DFT results

Formula	Space group	Functional	Result
ScPaF8	P4/mcc	r2SCAN+rVV10	crystal density 5.97 g/cc; decomposition energy ΔE$_d$ (compound minus competing phases) 18 meV per atom; cohesive energy (E$_{coh}$) 5.93 eV atom⁻¹
Cr2O(PO4)	C2/c	r2SCAN+U	crystal density 4.11 g/cc; decomposition energy ΔE$_d$ (compound minus competing phases) 43 meV per atom
triclinic Sb$_2$N$_2$H$_5$Cl$_{11}$	P1, No. 1	r2SCAN+D3	crystal density 2.60 g/cc
monoclinic RbCaO$_7$	Pm, No. 6	r²SCAN	crystal density 2.79 g/cc; cohesive energy (E$_{coh}$) 3.48 eV atom⁻¹